DFT (r2SCAN) predicts that monoclinic Au8 Ga2 Sn1 (C2/m) has a reflectance at a wavelength of 450 nm of 67 %, a reflectance at a wavelength of 550 nm of 75 %, a reflectance at a wavelength of 633 nm of 77 % and a reflectance at a wavelength of 650 nm of 77 %. DFT (r2SCAN) gives tetragonal Ag1 Ba2 Pd1 (P4/mmm) a reflectance at a wavelength of 450 nm of 50 %, a reflectance at a wavelength of 550 nm of 47 %, a reflectance at a wavelength of 633 nm of 47 % and a reflectance at a wavelength of 650 nm of 48 %. DFT (r2SCAN) gives tetragonal Al2 Au1 La1 Rh1 (P4/nmm) a reflectance at a wavelength of 450 nm of 52 %, a reflectance at a wavelength of 550 nm of 53 %, a reflectance at a wavelength of 633 nm of 53 % and a reflectance at a wavelength of 650 nm of 54 %. r²SCAN+rVV10 predicts that KSn2I6 (C2/m) has a reflectance at a wavelength of 450 nm of 15 %, a reflectance at a wavelength of 550 nm of 14 %, a reflectance at a wavelength of 633 nm of 21 % and a reflectance at a wavelength of 650 nm of 22 %. DFT (r2SCAN) predicts that rhombohedral Ir1 O1 Sc3 (R-3c) has a reflectance at a wavelength of 450 nm of 42 %, a reflectance at a wavelength of 550 nm of 37 %, a reflectance at a wavelength of 633 nm of 37 % and a reflectance at a wavelength of 650 nm of 37 %. DFT (r2SCAN) gives tetragonal Ca1 Ga1 Ge1 Pd2 (P4/nmm) a reflectance at a wavelength of 450 nm of 53 %, a reflectance at a wavelength of 550 nm of 68 %, a reflectance at a wavelength of 633 nm of 72 % and a reflectance at a wavelength of 650 nm of 73 %. DFT (r2SCAN) gives LaPd10Pt2 (Fmmm) a reflectance at a wavelength of 450 nm of 58 %, a reflectance at a wavelength of 550 nm of 59 %, a reflectance at a wavelength of 633 nm of 61 % and a reflectance at a wavelength of 650 nm of 62 %. DFT (r2SCAN) gives tetragonal Au1 Cu3 Pt2 (P4/mmm) a reflectance at a wavelength of 450 nm of 57 %, a reflectance at a wavelength of 550 nm of 58 %, a reflectance at a wavelength of 633 nm of 66 % and a reflectance at a wavelength of 650 nm of 67 %. DFT (r2SCAN) gives Heusler Co2HfSn (Fm-3m) a reflectance at a wavelength of 450 nm of 47 %, a reflectance at a wavelength of 550 nm of 51 %, a reflectance at a wavelength of 633 nm of 49 % and a reflectance at a wavelength of 650 nm of 48 %. DFT (r2SCAN) gives tetragonal Ga2 Ir1 La1 Rh1 (I-4m2) a reflectance at a wavelength of 450 nm of 49 %, a reflectance at a wavelength of 550 nm of 53 %, a reflectance at a wavelength of 633 nm of 54 % and a reflectance at a wavelength of 650 nm of 54 %. DFT (r2SCAN) gives monoclinic Mo1 Nb2 Ta3 (P2<sub>1</sub>/m) a reflectance at a wavelength of 450 nm of 52 %, a reflectance at a wavelength of 550 nm of 51 %, a reflectance at a wavelength of 633 nm of 55 % and a reflectance at a wavelength of 650 nm of 56 %. DFT (r2SCAN) predicts that tetragonal Cu1 Si1 Zr1 (P4/nmm) has a reflectance at a wavelength of 450 nm of 47 %, a reflectance at a wavelength of 550 nm of 47 %, a reflectance at a wavelength of 633 nm of 46 % and a reflectance at a wavelength of 650 nm of 46 %. DFT (r2SCAN) predicts that cubic Au1 Ba1 (Fm-3m) has a reflectance at a wavelength of 450 nm of 82 %, a reflectance at a wavelength of 550 nm of 97 %, a reflectance at a wavelength of 633 nm of 78 % and a reflectance at a wavelength of 650 nm of 75 %. DFT (r2SCAN) predicts that monoclinic Ca2 Sn2 Zn1 (C2/m) has a reflectance at a wavelength of 450 nm of 57 %, a reflectance at a wavelength of 550 nm of 53 %, a reflectance at a wavelength of 633 nm of 53 % and a reflectance at a wavelength of 650 nm of 53 %. DFT (r2SCAN) gives monoclinic Mo3 Nb2 V2 (C2/m) a reflectance at a wavelength of 450 nm of 59 %, a reflectance at a wavelength of 550 nm of 62 %, a reflectance at a wavelength of 633 nm of 63 % and a reflectance at a wavelength of 650 nm of 63 %. DFT (r2SCAN) predicts that monoclinic Au2 Ca8 Mg1 (C2/m) has a reflectance at a wavelength of 450 nm of 63 %, a reflectance at a wavelength of 550 nm of 70 %, a reflectance at a wavelength of 633 nm of 70 % and a reflectance at a wavelength of 650 nm of 71 %. DFT (r2SCAN) predicts that monoclinic Ga8 La3 Rh3 (C2/m) has a reflectance at a wavelength of 450 nm of 52 %, a reflectance at a wavelength of 550 nm of 55 %, a reflectance at a wavelength of 633 nm of 57 % and a reflectance at a wavelength of 650 nm of 57 %. DFT (r2SCAN) predicts that monoclinic Cu2 Si2 Sr3 (C2/m) has a reflectance at a wavelength of 450 nm of 46 %, a reflectance at a wavelength of 550 nm of 50 %, a reflectance at a wavelength of 633 nm of 47 % and a reflectance at a wavelength of 650 nm of 45 %. DFT (r2SCAN) predicts that monoclinic As1 Pd5 (C2/m) has a reflectance at a wavelength of 450 nm of 55 %, a reflectance at a wavelength of 550 nm of 61 %, a reflectance at a wavelength of 633 nm of 63 % and a reflectance at a wavelength of 650 nm of 63 %. DFT (r2SCAN) gives monoclinic Ca3 Cu1 Mg1 (P2<sub>1</sub>/m) a reflectance at a wavelength of 450 nm of 66 %, a reflectance at a wavelength of 550 nm of 76 %, a reflectance at a wavelength of 633 nm of 78 % and a reflectance at a wavelength of 650 nm of 79 %. DFT (r2SCAN) predicts that hexagonal Nb6 Sn6 Tb1 (P6/mmm) has a reflectance at a wavelength of 450 nm of 46 %, a reflectance at a wavelength of 550 nm of 48 %, a reflectance at a wavelength of 633 nm of 52 % and a reflectance at a wavelength of 650 nm of 52 %. DFT (r2SCAN) predicts that tetragonal Ge2 Mn2 U1 (I4/mmm) has a reflectance at a wavelength of 450 nm of 44 %, a reflectance at a wavelength of 550 nm of 47 %, a reflectance at a wavelength of 633 nm of 48 % and a reflectance at a wavelength of 650 nm of 48 %. DFT (r2SCAN) predicts that HfTi4Fe5 (P4/mmm) has a reflectance at a wavelength of 450 nm of 60 %, a reflectance at a wavelength of 550 nm of 58 %, a reflectance at a wavelength of 633 nm of 59 % and a reflectance at a wavelength of 650 nm of 58 %. DFT (r2SCAN) predicts that tetragonal Ca1 Ir2 Ti1 Zr1 (I-4m2) has a reflectance at a wavelength of 450 nm of 43 %, a reflectance at a wavelength of 550 nm of 43 %, a reflectance at a wavelength of 633 nm of 43 % and a reflectance at a wavelength of 650 nm of 44 %.